Computed values

r²SCAN+rVV10 run on ZrTiS6 (space group Pm) finished: E_f = -1.28 eV/atom
r²SCAN+rVV10 run on Li14MgAu (space group Amm2) finished: E_f = -0.08 eV/atom
r²SCAN+rVV10 run on RbBiIn2I6 (space group R3) finished: E_f = -0.69 eV/atom
GAM run on NaIn2Cl3 (space group Immm) finished: E_f = -1.18 eV/atom
r2SCAN run on NbNiAu (space group P-6m2) finished: E_f = -0.12 eV/atom
PBE run on thorium oxysulfide (space group P4/nmm) finished: E_f = -3.02 eV/atom
HSE06, corrected for spin-orbit coupling run on PbVO3Cl (space group Pnma) finished: E_f = -1.88 eV/atom
r²SCAN+U run on CuV4O11 (space group Cm) finished: E_f = -2.09 eV/atom
r²SCAN+rVV10 run on SiH3BrClF (space group Pnma) finished: E_f = -0.64 eV/atom
r2SCAN run on Ba3Sc2ZrS9 (space group P-3m1) finished: E_f = -2.04 eV/atom
r2SCAN run on ScZrN (space group R3m) finished: E_f = -1.42 eV/atom
PET-OMat-S (machine-learned potential) run on YAgAl (space group P-6m2) finished: E_f = -0.44 eV/atom